First-principles data

## RhPt<sub>2</sub>Zn<sub>8</sub> (space group Immm, #71)
DFT (r2SCAN) results
interband ε2 (0.5 eV): 66
interband ε2 (0.75 eV): 39
interband ε2 (1 eV): 20
interband ε2 (1.25 eV): 19
interband ε2 (1.5 eV): 18
interband ε2 (2 eV): 15